Calculated properties

r2SCAN+rVV10 gives C6H5AlO6P2 in P21/c an E above hull of 106 meV atom⁻¹, a cohesion energy of 5.46 eV per atom and a ρ_calc of 2.13 g cm⁻³. r2SCAN+rVV10 predicts that monoclinic RbHg3Cl7 in C2/m, #12 has an E above hull of 23 meV atom⁻¹, a cohesion energy of 2.23 eV per atom, a ρ_calc of 5.22 g cm⁻³ and an E_form (SOC) of -1.108 eV per atom. r²SCAN gives K3SmNb2O8 in P-3m1 (remark: 4f levels left out) an E above hull of 39 meV atom⁻¹ and a ρ_calc of 3.82 g cm⁻³. Measurements on EuOF (phase not stated) find a density of 7.37 g/cm³. r²SCAN gives tetragonal europium oxyfluoride (EuOF) in P4/nmm, #129 an E above hull of 0.0 meV atom⁻¹, a cohesion energy of 5.59 eV per atom and a ρ_calc of 7.28 g cm⁻³. r2SCAN+rVV10 predicts that monoclinic C10H4O2S2 in P2_1/c, #14 has an E above hull of 273 meV atom⁻¹, a cohesion energy of 5.54 eV per atom and a ρ_calc of 1.78 g cm⁻³. r2SCAN+rVV10 gives Cd2Al2Se5 in P21 an E above hull of 4 meV atom⁻¹, a cohesion energy of 3.53 eV per atom and a ρ_calc of 4.82 g cm⁻³. r2SCAN+U+rVV10 predicts that monoclinic CoTeO4 in P2/m, #10 has an E above hull of 154 meV atom⁻¹, a ρ_calc of 5.78 g cm⁻³ and an E_form (SOC) of -1.091 eV per atom. r²SCAN predicts that triclinic TlPdTc2O8 in P-1, #2 has an E above hull of 42 meV atom⁻¹, a cohesion energy of 4.73 eV per atom, a ρ_calc of 5.22 g cm⁻³ and an E_form (SOC) of -1.258 eV per atom. r²SCAN gives triclinic FrPt(SO4)2 in P-1, #2 an E above hull of 4 meV atom⁻¹, a ρ_calc of 5.12 g cm⁻³ and an E_form (SOC) of -1.336 eV per atom. r²SCAN predicts that CdThMo3O12 in P63/m has an E above hull of 0.0 meV atom⁻¹, a cohesion energy of 5.85 eV per atom, a ρ_calc of 5.14 g cm⁻³ and an E_form (SOC) of -2.433 eV per atom. r2SCAN+rVV10 predicts that monoclinic C18H14FNO4 in P2_1, #4 has an E above hull of 258 meV atom⁻¹, a cohesion energy of 5.21 eV per atom and a ρ_calc of 1.57 g cm⁻³. r2SCAN+rVV10 predicts that Li2PaSnCl8 in P-1 has an E above hull of 58 meV atom⁻¹, a cohesion energy of 3.92 eV per atom, a ρ_calc of 3.31 g cm⁻³ and an E_form (SOC) of -1.907 eV per atom. r²SCAN predicts that cubic LiTiCoGe in F-43m, #216 has an E above hull of 0.0 meV atom⁻¹, a cohesion energy of 4.22 eV per atom and a ρ_calc of 6.39 g cm⁻³. r²SCAN predicts that rhombohedral Ba3Mo2O6N2 in R-3m, #166 has an E above hull of 9 meV atom⁻¹, a cohesion energy of 5.74 eV per atom and a ρ_calc of 5.45 g cm⁻³. r²SCAN predicts that rhombohedral RbDyO2 in R-3m, #166 (remark: 4f levels left out) has an E above hull of 0.0 meV atom⁻¹ and a ρ_calc of 6.82 g cm⁻³. r²SCAN predicts that rhombohedral Sc2(SeO3)3·3H2O in R3c, #161 has an E above hull of 0.0 meV atom⁻¹, a cohesion energy of 4.36 eV per atom and a ρ_calc of 3.11 g cm⁻³. r2SCAN+U gives monoclinic Ac2CuCoO6 in C2/m, #12 an E above hull of 0.0 meV atom⁻¹, a ρ_calc of 9.16 g cm⁻³ and an E_form (SOC) of -2.416 eV per atom. r2SCAN+rVV10 predicts that monoclinic TlIn5I6 in C2/m, #12 has an E above hull of 55 meV atom⁻¹, a cohesion energy of 2.53 eV per atom, a ρ_calc of 5.20 g cm⁻³ and an E_form (SOC) of -0.473 eV per atom. r2SCAN+U gives SrV2(P2O7)2 in P-1 an E above hull of 0.0 meV atom⁻¹ and a ρ_calc of 3.44 g cm⁻³. r2SCAN+U+rVV10 predicts that Cu5NiCl12 in C2/m has an E above hull of 13 meV atom⁻¹ and a ρ_calc of 3.57 g cm⁻³. r²SCAN gives rhombohedral AgOsF6 in R-3, #148 an E above hull of 0.0 meV atom⁻¹, a cohesion energy of 3.89 eV per atom, a ρ_calc of 5.63 g cm⁻³ and an E_form (SOC) of -1.858 eV per atom. r²SCAN predicts that LiCa2Fe2N3 in C2/c has an E above hull of 0.0 meV atom⁻¹, a cohesion energy of 4.44 eV per atom and a ρ_calc of 3.67 g cm⁻³. r2SCAN+U+rVV10 gives monoclinic CuNi2(SeO3)2Cl2 in C2/m, #12 an E above hull of 28 meV atom⁻¹ and a ρ_calc of 4.58 g cm⁻³. r²SCAN predicts that monoclinic NaPaNp2O8 in C2, #5 has an E above hull of 41 meV atom⁻¹, a cohesion energy of 6.56 eV per atom, a ρ_calc of 9.20 g cm⁻³ and an E_form (SOC) of -3.349 eV per atom.